Within r²SCAN+rVV10, the (112̄) monoclinic dinitrogen tetraoxide surface is found to have a γ_surf of 0.16 J m⁻².
K₃PrTm₂Se₆ [C2/m] was studied in r²SCAN+rVV10 shifted to the HSE06 gap, where its static index of refraction (electronic only) equals 2.28, its high-frequency dielectric constant equals 5.19, its 589 nm refractive index equals 2.42, its optical anisotropy Δn in the long-wavelength limit equals 0.129, its 589 nm birefringence equals 0.177 and its Abbe number Vd equals 11.